DFT results

Q: What does r²SCAN give for KNiAs (P4/nmm)?
A: The magnetic moment is 0.00 μB/formula unit.

Task: estimate the r2SCAN+rVV10 result for Mg<sub>3</sub>TeS<sub>2</sub> (#36).
Answer: magnetic moment 0.00 μB/formula unit

Q: What does PBEsol give for Ru<sub>8</sub>SiGe<sub>3</sub> (#187) (remark: another spin order may be lower)?
A: The magnetic moment is 2.98 μB/formula unit.

Task: estimate the r2SCAN+rVV10 result for Ag<sub>2</sub>IBr (#227).
Answer: magnetic moment 0.00 μB/formula unit

Task: estimate the HSE06 result for KNaO (C2/c).
Answer: magnetic moment 0.00 μB/formula unit

Task: estimate the optB88-vdW result for Co<sub>4</sub>NiTi (#216) (remark: another spin order may be lower).
Answer: magnetic moment 5.22 μB/formula unit

Q: What does r²SCAN give for Bi6IrO12 (R-3)?
A: The magnetic moment is 0.00 μB/formula unit.

Q: What does r²SCAN give for MoNbC (#43)?
A: The magnetic moment is 0.00 μB/formula unit.

Q: What does revTPSS give for AgKGeS<sub>3</sub> (#7)?
A: The magnetic moment is 0.00 μB/formula unit.

Task: estimate the r2SCAN+rVV10 result for Fe2SBr2 (F222).
Answer: magnetic moment 0.00 μB/formula unit

Task: estimate the r2SCAN+rVV10 result for Cu<sub>3</sub>BrCl<sub>2</sub> (#119).
Answer: magnetic moment 0.00 μB/formula unit

Q: What does r²SCAN give for Rh<sub>4</sub>La<sub>2</sub>Sb<sub>3</sub>Te (#115)?
A: The magnetic moment is 0.00 μB/formula unit.

Task: estimate the r2SCAN+rVV10 result for Co<sub>2</sub>OSeI<sub>2</sub> (#25) (remark: another spin order may be lower).
Answer: magnetic moment 2.75 μB/formula unit

Task: estimate the r²SCAN result for ZrAl<sub>2</sub>N<sub>3</sub> (#71).
Answer: magnetic moment 0.00 μB/formula unit

Task: estimate the LDA (VWN) result for CrGa<sub>2</sub>TeO<sub>8</sub> (#65) (remark: another spin order may be lower).
Answer: magnetic moment 2.00 μB/formula unit

Q: What does r²SCAN give for Zr<sub>7</sub>C<sub>2</sub> (#194)?
A: The magnetic moment is 0.00 μB/formula unit.